With HSE03+SOC, we obtain for orthorhombic Ag2Mo2RhRu3 (Amm2) a cell volume of 234.5 Å³ and a number of formula units Z of 2.

With r2SCAN+U, we obtain for monoclinic AlLiO6V4 (C2) a cell volume (Z = 2) of 224.6 Å³ and a volume per atom of 9.360 Å³.

With HSE12, we obtain for orthorhombic BGaNP (Pmc2_1) a cell volume of 93.54 Å³ and a number of atoms in the cell of 8.

With DFT (r2SCAN), we obtain for rhombohedral F15ScZr3 (R-3c) a cell volume (hexagonal axes, 114 atoms) of 1402 Å³ and a volume per atom of 12.30 Å³.

Calculations on cubic GeN8Si4Zr (F-43m) with DFT (PBEsol) yield a cell volume of 528.4 Å³ and a number of formula units Z of 4.

Calculations on monoclinic antimony telluroiodide (C2/m) with BEEF-vdW yield a cell volume (Z = 4) of 485.8 Å³.

With optB88-vdW, we obtain for tetragonal CaGaN (P4/nmm) a cell volume of 97.24 Å³, a number of atoms in the cell of 6 and a volume per atom of 16.21 Å³.

With PBEsol+D3(BJ), we obtain for orthorhombic ordered BaSe0.25Te0.75 (Cmmm) a cell volume of 618.5 Å³, a number of atoms in the cell of 16 and a volume per atom of 38.65 Å³.

Calculations on rhombohedral barium hexafluorogermanate (R-3m) with DFT (PBEsol) yield a cell volume (hexagonal axes, Z = 3) of 328.2 Å³.

Calculations on hexagonal C2Nb4PZn (P-6m2) with MS0 yield a cell volume (Z = 1) of 112.0 Å³.

With DFT (r2SCAN), we obtain for trigonal La2MgZn6 (P-3m1) a cell volume of 185.0 Å³, a number of formula units Z of 1 and a volume per atom of 20.55 Å³.

With PET-MAD-S 1.6 (machine-learned potential), we obtain for Pb2ZnSeTe2 (I-4m2) a cell volume (12 atoms) of 453.3 Å³.

Calculations on Y2GaS (Cmcm) with r2SCAN+rVV10 yield a cell volume of 356.3 Å³ and a number of atoms in the cell of 16.

With PET-OMat-S (machine-learned potential), we obtain for B2 AgY a cell volume of 48.40 Å³ and a number of formula units Z of 1.

With DFT (r2SCAN), we obtain for rhombohedral lead hexafluorosilicate (R-3) a cell volume (hexagonal axes, Z = 3) of 287.3 Å³.

Calculations on La2Co2NiPt (Imm2) with DFT (r2SCAN) yield a cell volume (Z = 2) of 244.9 Å³.

With revPBE, we obtain for cubic magnesium silicide (Fm-3m) a cell volume of 263.3 Å³, a number of atoms in the cell of 12 and a volume per atom of 21.94 Å³.

With DFT (PBEsol), we obtain for Bi2MnFeO6 (R3) a cell volume (hexagonal axes, 30 atoms) of 350.5 Å³.

Calculations on orthorhombic C2CuP3 (Cmcm) with r2SCAN+D3(BJ) yield a cell volume of 372.6 Å³ and a number of atoms in the cell of 24.

Calculations on VTiSi2 (Cmmm) with MACE-MPA-0 (machine-learned potential) yield a cell volume of 109.2 Å³, a number of formula units Z of 2 and a volume per atom of 13.65 Å³.

With HSE06+D3, we obtain for trigonal thorium disulfide (P-3m1) a cell volume (3 atoms) of 84.27 Å³ and a volume per atom of 28.09 Å³.

Calculations on rhombohedral CsPt2S3 (R-3m) with PET-OMat-S+D3(BJ) (machine-learned potential) yield a cell volume (hexagonal axes, 36 atoms) of 904.3 Å³.

Calculations on cubic nitrogen dioxide (Im-3) with r2SCAN+D3(BJ) yield a cell volume (Z = 12) of 440.5 Å³.

Calculations on BaCuGe3 (Fmm2) with DFT (LDA) yield a cell volume of 401.2 Å³ and a number of atoms in the cell of 20.

With DFT (r2SCAN), we obtain for orthorhombic Mg14SnV (Amm2) a cell volume of 700.5 Å³ and a number of formula units Z of 2.

Calculations on monoclinic As4Mg2PbSn3 (Pm) with DFT (r2SCAN) yield a cell volume (10 atoms) of 248.8 Å³.

With hybrid DFT (HSE06), we obtain for cubic Al4Cr (Im-3m) a cell volume (10 atoms) of 178.5 Å³.

With rev-vdW-DF2, we obtain for pyrite-type ruthenium disulfide a cell volume (12 atoms) of 178.5 Å³.

With hybrid DFT (HSE06), we obtain for monoclinic ordered Ba0.5Ca0.5Zn2O3 (C2/m) a cell volume of 303.1 Å³, a number of atoms in the cell of 24 and a volume per atom of 12.63 Å³.

Calculations on PtPd3 (Cmmm) with SCAN yield a cell volume of 117.7 Å³ and a number of formula units Z of 2.

With r2SCAN+rVV10, we obtain for triclinic BeO5Si2 (P-1) a cell volume (32 atoms) of 398.4 Å³.

With PET-MAD-S 1.6 (machine-learned potential), we obtain for AlN (F-43m) a cell volume of 83.48 Å³ and a number of atoms in the cell of 8.